Task: estimate the PET-MAD-S 1.6 (machine-learned potential) result for Nb2S in P4/nmm.
Answer: unit cell volume (6 atoms) 110.1 Å³

Task: estimate the rev-vdW-DF2 result for Pb$_3$GeSn$_2$ in #156.
Answer: volume of the unit cell (Z = 1) 223.3 Å³

Task: estimate the SCAN+rVV10 result for 4H-silicon carbide.
Answer: conventional cell volume (8 atoms) 82.27 Å³ and volume per atom 10.28 Å³

Q: What does r²SCAN give for WNaNF$_4$ in #9?
A: The conventional cell volume is 422.2 Å³ and the number of formula units Z is 4.